Calculated properties

Task: estimate the r2SCAN result for Nb4Mo5 (P-3m1).
Answer: elastic constant (C11) 346 GPa, elastic constant (C12) 162 GPa, elastic constant (C13) 183 GPa, elastic constant (C33) 322 GPa, elastic constant (C44) 118 GPa and elastic constant (C14) 32.0 GPa

Task: estimate the r2SCAN result for SmCd2 (P6/mmm).
Answer: elastic constant (C11) 128 GPa, elastic constant (C12) 39.1 GPa, elastic constant (C13) 38.9 GPa, elastic constant (C33) 59.4 GPa and elastic constant (C44) 25.4 GPa

Q: What does r2SCAN give for Zr2V3Ge4 (Pnma)?
A: The elastic constant (C11) is 271 GPa, the elastic constant (C12) is 74.5 GPa, the elastic constant (C13) is 61.0 GPa, the elastic constant (C22) is 259 GPa, the elastic constant (C23) is 85.0 GPa and the elastic constant (C33) is 254 GPa.

Q: What does r2SCAN+U give for Ag3NiPd3O8 (C2/m) (remark: elastically unstable)?
A: The elastic constant (C11) is 195 GPa, the elastic constant (C12) is 101 GPa, the elastic constant (C13) is 69.2 GPa, the elastic constant (C22) is 235 GPa, the elastic constant (C23) is 114 GPa and the elastic constant (C33) is 159 GPa.

Task: estimate the r2SCAN result for TiNbCP (P-6m2).
Answer: elastic constant (C11) 370 GPa, elastic constant (C12) 120 GPa, elastic constant (C13) 143 GPa, elastic constant (C33) 416 GPa and elastic constant (C44) 199 GPa

Q: What does r2SCAN give for TaFe2 (P6_3/mmc)?
A: The elastic constant (C11) is 349 GPa, the elastic constant (C12) is 127 GPa, the elastic constant (C13) is 104 GPa, the elastic constant (C33) is 377 GPa and the elastic constant (C44) is 83.9 GPa.

Q: What does r2SCAN+U give for Co2P3O10 (C2/c)?
A: The elastic constant (C46) is -10.9 GPa.

Task: estimate the r2SCAN+rVV10 result for SrAl2SiS6 (C2/c).
Answer: elastic constant (C44) 4.0 GPa, elastic constant (C55) 24.1 GPa, elastic constant (C66) 21.7 GPa, elastic constant (C15) 9.6 GPa, elastic constant (C25) 8.4 GPa and elastic constant (C35) -3.9 GPa

Q: What does r2SCAN give for PbCu3V2O8Cl2 (Ibam)?
A: The elastic constant (C11) is 131 GPa, the elastic constant (C12) is 61.1 GPa, the elastic constant (C13) is 83.6 GPa, the elastic constant (C22) is 127 GPa, the elastic constant (C23) is 65.3 GPa and the elastic constant (C33) is 167 GPa.

Q: What does r2SCAN give for MnCo5 (Cmmm)?
A: The elastic constant (C44) is 64.1 GPa, the elastic constant (C55) is 150 GPa and the elastic constant (C66) is 151 GPa.

Q: What does r2SCAN give for Ca3Rh4Sn2 (C2/m)?
A: The elastic constant (C11) is 80.9 GPa, the elastic constant (C12) is 51.8 GPa, the elastic constant (C13) is 54.5 GPa, the elastic constant (C22) is 160 GPa, the elastic constant (C23) is 76.5 GPa and the elastic constant (C33) is 132 GPa.

Q: What does r2SCAN give for Sm(IO3)3 (P2_1/c)?
A: The elastic constant (C46) is -0.2 GPa.

Task: estimate the r2SCAN+rVV10 result for Ba6RhO2 (C2/m).
Answer: elastic constant (C44) 6.9 GPa, elastic constant (C55) 8.8 GPa, elastic constant (C66) 3.2 GPa, elastic constant (C15) 3.0 GPa, elastic constant (C25) 1.8 GPa and elastic constant (C35) 9.7 GPa

Task: estimate the r2SCAN+rVV10 result for La3AsPO (P2_1/m).
Answer: elastic constant (C11) 103 GPa, elastic constant (C12) 55.3 GPa, elastic constant (C13) 30.8 GPa, elastic constant (C22) 134 GPa, elastic constant (C23) 22.1 GPa and elastic constant (C33) 110 GPa

Task: estimate the r2SCAN+rVV10 result for C44H26 (P-1).
Answer: elastic constant (C11) 15.9 GPa, elastic constant (C12) 7.7 GPa, elastic constant (C13) 11.6 GPa, elastic constant (C22) 37.7 GPa, elastic constant (C23) 12.3 GPa and elastic constant (C33) 15.5 GPa

Task: estimate the r2SCAN result for ErOsB2 (Pnma).
Answer: elastic constant (C11) 387 GPa, elastic constant (C12) 91.3 GPa, elastic constant (C13) 143 GPa, elastic constant (C22) 444 GPa, elastic constant (C23) 168 GPa and elastic constant (C33) 392 GPa

Task: estimate the r2SCAN+U result for NiSeO2 (P1).
Answer: elastic constant (C44) 28.5 GPa, elastic constant (C55) 13.1 GPa, elastic constant (C66) 17.3 GPa, elastic constant (C14) -8.3 GPa, elastic constant (C15) -1.0 GPa and elastic constant (C16) -3.0 GPa

Task: estimate the r2SCAN result for Ca4BiPO (I4mm).
Answer: elastic constant (C11) 112 GPa, elastic constant (C12) 30.1 GPa, elastic constant (C13) 25.1 GPa, elastic constant (C33) 94.0 GPa, elastic constant (C44) 35.0 GPa and elastic constant (C66) 42.8 GPa

Q: What does r2SCAN give for La2Pd4GaGe3 (P-4m2)?
A: The elastic constant (C11) is 171 GPa, the elastic constant (C12) is 65.4 GPa, the elastic constant (C13) is 105 GPa, the elastic constant (C33) is 152 GPa, the elastic constant (C44) is 48.7 GPa and the elastic constant (C66) is 20.5 GPa.

Q: What does r2SCAN+U give for NaMnAs2O7 (C2)?
A: The elastic constant (C46) is -18.8 GPa.

Q: What does r2SCAN give for C15 NaPt2 (Fd-3m)?
A: The elastic constant (C11) is 212 GPa, the elastic constant (C12) is 103 GPa and the elastic constant (C44) is 87.9 GPa.

Q: What does r2SCAN give for SrY2Ni4Ga2 (C2/m)?
A: The elastic constant (C44) is 54.4 GPa, the elastic constant (C55) is 31.5 GPa, the elastic constant (C66) is 26.6 GPa, the elastic constant (C15) is -11.2 GPa, the elastic constant (C25) is 9.2 GPa and the elastic constant (C35) is 12.1 GPa.

Q: What does r2SCAN+rVV10 give for Ga2I3 (P21/c)?
A: The elastic constant (C44) is 9.0 GPa, the elastic constant (C55) is 6.6 GPa, the elastic constant (C66) is 8.6 GPa, the elastic constant (C15) is -0.9 GPa, the elastic constant (C25) is -1.9 GPa and the elastic constant (C35) is 1.6 GPa.

Q: What does r2SCAN give for CaFeRhP2 (I-4m2)?
A: The elastic constant (C11) is 225 GPa, the elastic constant (C12) is 55.0 GPa, the elastic constant (C13) is 50.2 GPa, the elastic constant (C33) is 119 GPa, the elastic constant (C44) is 75.5 GPa and the elastic constant (C66) is 49.1 GPa.

Task: estimate the r2SCAN result for MnFeAl2 (I4/mmm).
Answer: elastic constant (C11) 166 GPa, elastic constant (C12) 120 GPa, elastic constant (C13) 86.5 GPa, elastic constant (C33) 162 GPa, elastic constant (C44) 112 GPa and elastic constant (C66) 141 GPa

Task: estimate the r2SCAN result for defect chalcopyrite HgAl2S4.
Answer: elastic constant (C11) 62.6 GPa, elastic constant (C12) 29.7 GPa, elastic constant (C13) 36.6 GPa, elastic constant (C33) 63.2 GPa, elastic constant (C44) 33.5 GPa and elastic constant (C66) 31.5 GPa

Q: What does r2SCAN give for BaRuSn3 (I4mm)?
A: The elastic constant (C11) is 80.2 GPa, the elastic constant (C12) is 65.9 GPa, the elastic constant (C13) is 50.5 GPa, the elastic constant (C33) is 102 GPa, the elastic constant (C44) is 22.2 GPa and the elastic constant (C66) is 35.1 GPa.

Task: estimate the r2SCAN result for SrHfTiIr2 (I-4m2).
Answer: elastic constant (C11) 146 GPa, elastic constant (C12) 131 GPa, elastic constant (C13) 93.6 GPa, elastic constant (C33) 170 GPa, elastic constant (C44) 31.5 GPa and elastic constant (C66) 44.7 GPa

Task: estimate the r2SCAN result for Ga9As8N (P31m).
Answer: elastic constant (C11) 153 GPa, elastic constant (C12) 44.9 GPa, elastic constant (C13) 35.6 GPa, elastic constant (C33) 165 GPa, elastic constant (C44) 44.4 GPa and elastic constant (C15) -13.8 GPa

Q: What does r2SCAN give for MnRuAl12 (Amm2)?
A: The elastic constant (C44) is 79.6 GPa and the elastic constant (C55) is 69.7 GPa.

Task: estimate the r2SCAN result for Y3MnB7 (Cmcm).
Answer: elastic constant (C11) 337 GPa, elastic constant (C12) 82.2 GPa, elastic constant (C13) 67.4 GPa, elastic constant (C22) 322 GPa, elastic constant (C23) 75.7 GPa and elastic constant (C33) 369 GPa

Task: estimate the r2SCAN+rVV10 result for C4H16Cl2CuN4O8 (P-1).
Answer: elastic constant (C44) 8.7 GPa, elastic constant (C55) 9.5 GPa, elastic constant (C66) 13.4 GPa, elastic constant (C14) 4.8 GPa, elastic constant (C15) 3.2 GPa and elastic constant (C16) 4.5 GPa